Compound	Space group	Method	RPA equilibrium volume [Å3/atom]
orthorhombic FrCsSe2	Imm2	the RPA on the volume (on PBEsol's orbitals)	48.88
tetragonal Cs5I4Cl	P4/mmm	the RPA on the volume (on PBEsol's orbitals)	44.34
hexagonal NaCoSnO4	P-6	the RPA on the volume (on PBEsol's orbitals)	10.59